First-principles data

According to PBEsol, PoGa2Se4 [I4/m] has a volume of the conventional unit cell of 362.2 Å³, a number of formula units Z of 2 and a volume per atom of 25.87 Å³. At the MACE-MPA-0 (machine-learned potential) level, ordered YP0.25Sb0.75 [Cmmm] shows a unit cell volume of 450.2 Å³ and a number of atoms in the cell of 16.